Compound & Space group & Theory & Conventional cell volume [Å³] & Number of atoms in the cell \\
\hline
Zr3PdSi3 & C2/m & PBEsol & 474.3 & 28 \\
La$_{2}$O(CN$_{2}$)$_{2}$ & C2/c & r2SCAN+rVV10 & 494.3 & 36 \\